Calculated properties

Compound  Symmetry  Theory  Remark  Result
BaCa3MgTe5  Cm  PET-OMAD-S+D3(BJ) (machine-learned potential)  -  unit-cell volume 609.5 Å³; number of atoms in the cell 20; volume per atom 30.48 Å³
Mn3SnC  Pm-3m  r2SCAN  doubtful  unit-cell volume (5 atoms) 71.28 Å³
2H-CuAlO2  P63/mmc  PBEsol  -  unit-cell volume 80.19 Å³; number of atoms in the cell 8
GeSi7C2  P1  r2SCAN  -  unit-cell volume 160.8 Å³; number of formula units Z 1
ScAuZn2  F-43m  PBEsol  -  unit-cell volume 259.2 Å³; number of atoms in the cell 16
Li4PtO4  I4/m  HSE06  doubtful: it relaxed to a cell whose proportions differ from the given one's by over 8%  unit-cell volume 184.3 Å³; number of atoms in the cell 18
Hf2TiS3Se3  Cm  rev-vdW-DF2  -  unit-cell volume 403.5 Å³; number of atoms in the cell 18; volume per atom 22.42 Å³
V4W2Al3C3  C2/c  r2SCAN  -  unit-cell volume (Z = 4) 589.9 Å³
TiPt5Zn2  P4/mmm  r2SCAN  -  unit-cell volume 116.9 Å³; number of formula units Z 1
ZrW2O8  C2/c  HSE06  -  unit-cell volume 574.2 Å³; number of formula units Z 4
Cd2Ge2PAs3  C2  HSE06  -  unit-cell volume 393.1 Å³; number of atoms in the cell 16
AuGaSe2  C2/m  PET-MAD-S 1.6 (machine-learned potential)  doubtful: it relaxed to a cell whose proportions differ from the given one's by over 8%  unit-cell volume (Z = 2) 168.7 Å³
BiPd2Te3  P-3m1  r2SCAN+rVV10  -  unit-cell volume 301.3 Å³; number of formula units Z 2
MgZnSSe  R3m  PBEsol  -  unit-cell volume (hexagonal axes, 12 atoms) 270.2 Å³; volume per atom 22.51 Å³
MgPb2I6  C2/m  PET-MAD-S 1.6+D3(BJ) (machine-learned potential)  -  unit-cell volume (18 atoms) 723.4 Å³
FeB-type HfSi  Pnma  PET-OMat-S (machine-learned potential)  -  unit-cell volume 137.4 Å³; number of atoms in the cell 8
Ca3Al3Sn2NbO14  P321  MACE-MPA-0 (machine-learned potential)  -  unit-cell volume 306.2 Å³; number of atoms in the cell 23; volume per atom 13.31 Å³
YLiS2O8  Amm2  LDA  -  unit-cell volume (Z = 2) 268.6 Å³; volume per atom 11.19 Å³
VTi5ZrN7  R3m  r2SCAN  -  unit-cell volume (hexagonal axes) 408.1 Å³; number of atoms in the cell 42
Ag6In  C2/m  r2SCAN  -  unit-cell volume (14 atoms) 250.6 Å³; volume per atom 17.90 Å³
MoGa  Cmcm  r2SCAN  -  unit-cell volume 120.4 Å³; number of atoms in the cell 8; volume per atom 15.05 Å³
ThCr2Si2-type LaCo2P2  I4/mmm  LDA  doubtful  unit-cell volume 150.5 Å³; number of formula units Z 2
Zr2CO6  P-1  r2SCAN+rVV10  -  unit-cell volume (Z = 8) 878.4 Å³
ZnSnN2  Pca21  PET-OMat-S (machine-learned potential)  -  unit-cell volume 225.4 Å³; number of formula units Z 4
In3AsSb2  I-4m2  PBEsol  -  unit-cell volume (Z = 2) 389.5 Å³; volume per atom 32.46 Å³
Be4B  P4/nmm  r2SCAN+D4  -  unit-cell volume (Z = 2) 77.80 Å³
Fe5Ni3  P4/mmm  r2SCAN  -  unit-cell volume 90.96 Å³; number of atoms in the cell 8
RuCoB2  P21/m  MACE-MPA-0 (machine-learned potential)  -  unit-cell volume (Z = 2) 70.84 Å³
Pb2TcO4  P42/mbc  r2SCAN  -  unit-cell volume (Z = 4) 469.0 Å³
InAlPSb  P3m1  PBEsol  -  unit-cell volume (4 atoms) 107.7 Å³
TaMn2  P63/mmc  PBE  -  unit-cell volume (Z = 4) 157.9 Å³
NbPt  P4/mmm  mBEEF  -  unit-cell volume (2 atoms) 31.31 Å³